First-principles data

* Mg2HgTe3 (space group No. 9): r²SCAN+rVV10 calculated minimum direct band gap with spin-orbit coupling 1.47 eV
* ordered Cd0.25Zn0.75Se (space group No. 115), substitutional In on the Cd site, in the growth that favours it most: r²SCAN+rVV10 with HSE06 band edges midgap formation energy -0.08 eV
* wurtzite CdTe, substitutional Cr on the Cd site: r²SCAN+rVV10 with HSE06 band edges ZPL of the conduction-band-to-defect transition (initial charge state +1) 1.27 eV, Franck–Condon shift for electron capture at charge +1 0.16 eV, ⟨ħω⟩ (e⁻ capture, initial q = +1) 15 meV, HR factor S, lower limit (e⁻ capture, charge state +1) 10.5, classical nonradiative multiphonon (NMP) barrier for electron capture in charge state +1 1.91 eV, peak emission energy E_em for electron capture at charge +1 (if radiative) 1.11 eV
* SrCaPCl (space group No. 156): RPA@r²SCAN ΔE_f -1.87 eV atom⁻¹
* RbCdBr3 (space group Pnma): r²SCAN+rVV10 B/G 2.07, longitudinal wave speed c_L 2.79 km s⁻¹, transverse sound velocity 1.51 km s⁻¹, average sound speed v_avg 1.69 km s⁻¹, θ_Debye 160 K, amorphous limit of the lattice thermal conductivity 0.33 W/(m K)
* (11-20)-oriented InAlBP3 surface (space group No. 156), 7.4 Å film: hybrid DFT (HSE06) calculated direct band gap 1.633 eV
* K3VO2(SO4)2 (space group P21): hybrid DFT (HSE06) calculated E_gap 5.26 eV
* RaCuAmO2(BO3) (space group No. 100): r²SCAN+U convex hull distance ΔE_hull 50 meV per atom, mass per unit volume 8.83 g/cm^3, spin-orbit-corrected formation energy per atom -2.625 eV atom⁻¹
* Ti3Al (20-21)/hexagonal CdSe (10-10) interface: r²SCAN+rVV10 minimum distance across the interface d_min 2.64 angstrom, interface dipole -0.33 eV
* m-HfO2, vacancy–Mg defect pair (V_{O}–Mg_{Hf}): PBE0 (remark: at or just beyond a band edge in HSE06) trap level E_t − E_v (3-/2-) 6.18 eV, trap depth E_c − E_t (3-/2-) 0.27 eV
* interface of In0.3125Ga0.6875As with GaAs0.75P0.25, strained to In0.125Al0.875As (001): HSE06 + spin-orbit coupling conduction-band edge of GaAs0.75P0.25 above that of In0.3125Ga0.6875As 0.393 eV, valence-band edge of In0.3125Ga0.6875As above that of GaAs0.75P0.25 0.0909 eV, calculated band gap of In0.3125Ga0.6875As 0.839 eV, calculated band gap of GaAs0.75P0.25 1.32 eV
* PbCd3S4 (space group No. 8): DFT (r2SCAN) ΔE_f -0.72 eV atom⁻¹